First-principles data

HSE06 run on Ho3ScO6 [R-3] (remark: 4f moments left out) finished: net moment = 0.00 μB/atom
r²SCAN run on brannerite-type cadmium metavanadate [C2/m] finished: elongation of the equilibrium shape = 1.04, flatness of the equilibrium shape = 1.289, share of the equilibrium shape on its main form of face = 34 %, mean surface energy of the equilibrium shape = 0.64 J/m², formation energy of a 5 nm particle = -2.237 eV per atom, sphericity of the equilibrium shape = 0.89